At the DFT (r2SCAN) level, W2Mn3Fe in No. 166 shows a W 5d PDOS per atom integrated over occupied states of 5.1, a centroid of the occupied W 5d PDOS (E_F = 0) of -2.68 eV, a Mn 3d PDOS per atom integrated over occupied states of 5.8, a centroid of the occupied Mn 3d PDOS (E_F = 0) of -2.48 eV, a Fe 3d PDOS per atom integrated over occupied states of 6.8 and a centroid of the occupied Fe 3d PDOS (E_F = 0) of -2.63 eV. At the DFT (r2SCAN) level, Y3Al in No. 194 shows an Y 4d PDOS per atom integrated over occupied states of 2.1, a centroid of the occupied Y 4d PDOS (E_F = 0) of -1.26 eV, an Al 3p PDOS per atom integrated over occupied states of 2.5 and a centroid of the occupied Al 3p PDOS (E_F = 0) of -1.69 eV. According to DFT (r2SCAN), YNi3Si3 in No. 139 has an Y 4d PDOS per atom integrated over occupied states of 2.3, a centroid of the occupied Y 4d PDOS (E_F = 0) of -2.96 eV, a Ni 3d PDOS per atom integrated over occupied states of 8.9, a centroid of the occupied Ni 3d PDOS (E_F = 0) of -2.71 eV, a Si 3p PDOS per atom integrated over occupied states of 3.0 and a centroid of the occupied Si 3p PDOS (E_F = 0) of -4.39 eV. At the DFT (r2SCAN) level, La3Ag2Ga in No. 123 shows a Ga 4s PDOS per atom integrated over occupied states of 1.2, a centroid of the occupied Ga 4s PDOS (E_F = 0) of -5.96 eV, a Ga 4p PDOS per atom integrated over occupied states of 2.0 and a centroid of the occupied Ga 4p PDOS (E_F = 0) of -1.45 eV. According to r2SCAN+rVV10, C10H12N2O7 in No. 1 has a C 2p PDOS per atom integrated over occupied states of 2.5, a C 2p-band center vs. VBM (occupied states) of -4.91 eV, a H 1s PDOS per atom integrated over occupied states of 0.6, a H 1s-band center vs. VBM (occupied states) of -5.83 eV, an O 2p PDOS per atom integrated over occupied states of 4.7 and an O 2p-band center vs. VBM (occupied states) of -3.12 eV. At the DFT (r2SCAN) level, Ba2Mg4InGa3 in No. 115 shows a Ga 4s PDOS per atom integrated over occupied states of 1.6, a centroid of the occupied Ga 4s PDOS (E_F = 0) of -5.79 eV, a Ga 4p PDOS per atom integrated over occupied states of 3.3 and a centroid of the occupied Ga 4p PDOS (E_F = 0) of -1.37 eV. At the DFT (r2SCAN) level, Fe5PdPt6 in Cmmm shows a Fe 3d PDOS per atom integrated over occupied states of 6.5, a centroid of the occupied Fe 3d PDOS (E_F = 0) of -3.60 eV, a Pd 4d PDOS per atom integrated over occupied states of 9.3, a centroid of the occupied Pd 4d PDOS (E_F = 0) of -3.31 eV, a Pt 5d PDOS per atom integrated over occupied states of 9.0 and a centroid of the occupied Pt 5d PDOS (E_F = 0) of -3.73 eV. At the DFT (r2SCAN) level, CaPa2F11 in No. 72 shows a Pa 6d PDOS per atom integrated over occupied states of 1.2, a centroid of the occupied Pa 6d PDOS (E_F = 0) of -7.14 eV, a Pa 5f PDOS per atom integrated over occupied states of 1.5, a centroid of the occupied Pa 5f PDOS (E_F = 0) of -4.30 eV, a F 2p PDOS per atom integrated over occupied states of 5.4 and a centroid of the occupied F 2p PDOS (E_F = 0) of -6.14 eV. According to r2SCAN+U, Ba2CuPtO6 in No. 164 has an O 2p PDOS per atom integrated over occupied states of 5.0 and a centroid of the occupied O 2p PDOS (E_F = 0) of -2.68 eV. According to DFT (r2SCAN), La3In2Ga in No. 164 has a La 5d PDOS per atom integrated over occupied states of 2.2, a centroid of the occupied La 5d PDOS (E_F = 0) of -1.79 eV, a La 4f PDOS per atom integrated over occupied states of 0.1, a centroid of the occupied La 4f PDOS (E_F = 0) of -1.00 eV, an In 5s PDOS per atom integrated over occupied states of 1.2 and a centroid of the occupied In 5s PDOS (E_F = 0) of -5.39 eV. According to r2SCAN+U, Fe2BP3O12 in No. 176 has an O 2p PDOS per atom integrated over occupied states of 5.1 and an O 2p-band center vs. VBM (occupied states) of -2.99 eV. At the r2SCAN+rVV10 level, CsRbPb2Bi2 in No. 44 shows a Cs 5p PDOS per atom integrated over occupied states of 6.0, a Cs 5p-band center vs. VBM (occupied states) of -9.65 eV, a Rb 4p PDOS per atom integrated over occupied states of 6.0, a Rb 4p-band center vs. VBM (occupied states) of -12.46 eV, a Pb 6s PDOS per atom integrated over occupied states of 1.8 and a Pb 6s-band center vs. VBM (occupied states) of -7.89 eV. According to r2SCAN+rVV10, commensurate CDW 1T-tantalum diselenide in No. 2 has a Ta 5d PDOS per atom integrated over occupied states of 3.9, a Se 4p PDOS per atom integrated over occupied states of 4.3 and a centroid of the occupied Se 4p PDOS (E_F = 0) of -3.60 eV. At the DFT (r2SCAN) level, Sc2V4Al3C3 i-MAX phase shows a C 2p PDOS per atom integrated over occupied states of 3.3 and a centroid of the occupied C 2p PDOS (E_F = 0) of -3.95 eV. According to r2SCAN+rVV10, C16H13Br2ClN2O3 in P21 has a N 2p PDOS per atom integrated over occupied states of 3.7, a N 2p-band center vs. VBM (occupied states) of -4.25 eV, a Br 4p PDOS per atom integrated over occupied states of 5.0, a Br 4p-band center vs. VBM (occupied states) of -2.03 eV, a Cl 3p PDOS per atom integrated over occupied states of 5.1 and a Cl 3p-band center vs. VBM (occupied states) of -2.97 eV. At the r2SCAN+rVV10 level, La6Ge3Se14 in No. 143 shows a La 5d PDOS per atom integrated over occupied states of 1.7, a La 4f PDOS per atom integrated over occupied states of 0.2, a La 4f-band center vs. VBM (occupied states) of -1.76 eV, a Ge 4s PDOS per atom integrated over occupied states of 1.5, a Ge 4s-band center vs. VBM (occupied states) of -8.49 eV and a Ge 4p PDOS per atom integrated over occupied states of 2.1. At the r2SCAN+rVV10 level, CdZnMnTe3 in No. 44 shows a Cd 4d PDOS per atom integrated over occupied states of 10, a Cd 4d-band center vs. VBM (occupied states) of -8.25 eV, a Zn 3d PDOS per atom integrated over occupied states of 10, a Zn 3d-band center vs. VBM (occupied states) of -6.69 eV, a Mn 3d PDOS per atom integrated over occupied states of 5.4 and a Mn 3d-band center vs. VBM (occupied states) of -2.81 eV. According to DFT (r2SCAN), YMn2CP in No. 63 has an Y 4d PDOS per atom integrated over occupied states of 2.1, a Mn 3d PDOS per atom integrated over occupied states of 5.8, a centroid of the occupied Mn 3d PDOS (E_F = 0) of -2.87 eV, a C 2p PDOS per atom integrated over occupied states of 3.4, a centroid of the occupied C 2p PDOS (E_F = 0) of -3.21 eV and a P 3p PDOS per atom integrated over occupied states of 4.0. At the r2SCAN+U level, CuFeF6 in No. 225 shows a Cu 3d PDOS per atom integrated over occupied states of 8.6, a Cu 3d-band center vs. VBM (occupied states) of -4.61 eV, a Fe 3d PDOS per atom integrated over occupied states of 5.5, a Fe 3d-band center vs. VBM (occupied states) of -4.88 eV, a F 2p PDOS per atom integrated over occupied states of 5.7 and a F 2p-band center vs. VBM (occupied states) of -1.94 eV. At the DFT (r2SCAN) level, Ce2Hf2O5S2 in No. 139 shows a Ce 5d PDOS per atom integrated over occupied states of 1.3, a Ce 5d-band center vs. VBM (occupied states) of -4.59 eV, a Ce 4f PDOS per atom integrated over occupied states of 1.2, a Ce 4f-band center vs. VBM (occupied states) of -0.52 eV, a Hf 5d PDOS per atom integrated over occupied states of 1.7 and a Hf 5d-band center vs. VBM (occupied states) of -6.14 eV. At the DFT (r2SCAN) level, MgPt2Sn2 in No. 12 shows a Pt 5d PDOS per atom integrated over occupied states of 9.2, a centroid of the occupied Pt 5d PDOS (E_F = 0) of -3.45 eV, a Sn 5s PDOS per atom integrated over occupied states of 1.5, a centroid of the occupied Sn 5s PDOS (E_F = 0) of -7.91 eV, a Sn 5p PDOS per atom integrated over occupied states of 2.9 and a centroid of the occupied Sn 5p PDOS (E_F = 0) of -3.62 eV. At the DFT (r2SCAN) level, Ti6VTe2 in P-62m shows a Ti 3d PDOS per atom integrated over occupied states of 3.0, a centroid of the occupied Ti 3d PDOS (E_F = 0) of -1.46 eV, a V 3d PDOS per atom integrated over occupied states of 4.0, a centroid of the occupied V 3d PDOS (E_F = 0) of -1.52 eV, a Te 5s PDOS per atom integrated over occupied states of 1.6 and a centroid of the occupied Te 5s PDOS (E_F = 0) of -13.33 eV. According to DFT (r2SCAN), TlCd3O4 in No. 31 has a Tl 6s PDOS per atom integrated over occupied states of 1.2, a centroid of the occupied Tl 6s PDOS (E_F = 0) of -5.87 eV, a Tl 6p PDOS per atom integrated over occupied states of 0.9, a centroid of the occupied Tl 6p PDOS (E_F = 0) of -4.64 eV, a Cd 4d PDOS per atom integrated over occupied states of 9.9 and a centroid of the occupied Cd 4d PDOS (E_F = 0) of -8.40 eV. At the DFT (r2SCAN) level, Mo5CoRh6 in Immm shows a Mo 4d PDOS per atom integrated over occupied states of 5.1, a centroid of the occupied Mo 4d PDOS (E_F = 0) of -2.94 eV, a Co 3d PDOS per atom integrated over occupied states of 7.6, a centroid of the occupied Co 3d PDOS (E_F = 0) of -2.64 eV, a Rh 4d PDOS per atom integrated over occupied states of 8.2 and a centroid of the occupied Rh 4d PDOS (E_F = 0) of -3.25 eV.